DFT results

LaPdGaAl2 (Imm2) by r²SCAN => colour CIELAB (L*) 79, colour CIELAB (a*) 2, colour CIELAB (b*) 5, colour CIELAB (C*) 5
RbKBa2P2 (P-4m2), 2 + 2 superlattice by DD-RSH-CAM => calculated band gap 2.0 eV
CsCeCo2Br8 (#148) by HSE06 => calculated least direct gap 3.64 eV
wurtzite-derived CdGeN2, indium incorporated on the cadmium sublattice by HSE06 => transition level above valence band (+1/0) 2.25 eV, transition level below conduction band (+1/0) 0.02 eV
TiMoAl4, (001) slab, thickness ≈ 12 Å, indexed as {001} in the underlying tetragonal cell by PBEsol => net magnetic moment 0.0 μB per atom
RuSbTe (#4) by r²SCAN => electron density of states mass 5.8 m_e, effective density of conduction states at 300 K 3.5e+20 per cm³, distance to the next conduction band 0.00 eV, hole mass 1.3 m_e, hole density of states mass 1.5 m_e, effective density of valence states at 300 K 4.7e+19 per cm³
CuB2S4O16 (#2), (100) face, outermost layer O, subsurface O, from the bulk band edges by HSE06 => surface ionization energy 10.4 eV
SmCuS2 (P21/c) by r2SCAN shifted to the HSE06 gap => refractive index at 589 nm (at 5° from a) 3.02, refractive index at 589 nm (along b) 3.21, refractive index at 589 nm (nearly perpendicular to the ab plane) 3.24
Sr2ZnCoO2Se2 (#156) by r2SCAN shifted to the HSE06 gap => refractive index at 589 nm (across c) 2.23, refractive index at 589 nm (along c) 2.04
Re2SbO6 (#15), p-type carriers by HSE06 + spin-orbit coupling => Seebeck coefficient at 600 K (doping 1e+18 per cm³) -7 μV/K, Seebeck coefficient at 600 K (doping 1e+19 per cm³) -7 μV/K, Seebeck coefficient at 600 K (doping 1e+20 per cm³) -7 μV/K, Seebeck coefficient at 600 K (doping 1e+21 per cm³) -10 μV/K
CsBiMgBr6 (#149) by r2SCAN+rVV10 => electron density of states mass 2.2 m_e, effective density of conduction states at 300 K 7.9e+19 per cm³, distance to the next conduction band 0.14 eV, hole mass 14 m_e, hole density of states mass 21 m_e, effective density of valence states at 300 K 2.4e+21 per cm³
Ta2Nb5 (#166) by r²SCAN => mean interband ε2 from 800 to 2500 nm 12
BeGeN2 (#33), for T = 600 K by r²SCAN => lattice thermal conductivity within one 100 nm grain (a) 13 W/(m K), lattice thermal conductivity within one 100 nm grain (b) 13 W/(m K), lattice thermal conductivity within one 100 nm grain (c) 14 W/(m K)
Zr5TlB8Bi (P3m1) by r2SCAN+rVV10 => volume 13 Å³ per atom
Cmcm ZrTe5(021) on F-43m InSb(110) by r2SCAN+rVV10 (remark: this method failed a lab check: work of separation) => work of separation 0.322 J/m²
Pt(SO4)2 (#12), electrons in the conduction band by r2SCAN + spin-orbit coupling => Seebeck coefficient at 900 K (doping 1e+18 per cm³) -788 μV/K, Seebeck coefficient at 900 K (doping 1e+19 per cm³) -589 μV/K, Seebeck coefficient at 900 K (doping 1e+20 per cm³) -392 μV/K, Seebeck coefficient at 900 K (doping 1e+21 per cm³) -197 μV/K
ScInZnSe3 (#63), +2% (010) biaxial strain by PBEsol => lowest optical phonon at the zone centre (negative if imaginary) 19.80 cm⁻¹
Ag5Zn4In (#123) by r²SCAN => interband ε2 (0.5 eV) 72, interband ε2 (0.75 eV) 26, interband ε2 (1 eV) 11, interband ε2 (1.25 eV) 10, interband ε2 (1.5 eV) 15, interband ε2 (2 eV) 17
K2TlVCl6 (#2) by r2SCAN+U+rVV10 => Neel temperature 2.6 K, mean field temperature 3.4 K, Curie Weiss temperature 0.80 K, magnon bandwidth 1.2 meV, fastest magnon speed 0.39 km/s, slowest magnon speed 0.31 km/s
ordered Mg0.5Hg0.5O (#15) by r²SCAN => volume 13 Å³ per atom
C13H12N2O2 (Cc) by r2SCAN+rVV10 => hole mass (along b) 7.0 m_e, hole mass (at 12° from the normal to the bc plane) 9.6 m_e, hole mass (at 12° from c) 29 m_e
NiZnSi (P4/nmm) by r²SCAN (remark: metallic, and in good metals electrons carry most of the heat) => bulk over shear modulus 2.71, longitudinal sound speed 5.49 km/s, transverse sound speed 2.73 km/s, mean sound speed 3.07 km/s, Debye temperature 387 K, minimum lattice thermal conductivity 1.1 W/(m K)
BaCu5As3 (Cmcm) by r²SCAN => interband ε2 (0.5 eV) 39, interband ε2 (0.75 eV) 31, interband ε2 (1 eV) 17, interband ε2 (1.25 eV) 12, interband ε2 (1.5 eV) 7.6, interband ε2 (2 eV) 10
CsCuO2 (#63) by r²SCAN => rms displacement at 298 K (Cs, a) 0.152 Å, rms displacement at 298 K (Cs, b) 0.141 Å, rms displacement at 298 K (Cs, c) 0.161 Å, rms displacement at 298 K (Cu, a) 0.143 Å, rms displacement at 298 K (Cu, b) 0.120 Å, rms displacement at 298 K (Cu, c) 0.084 Å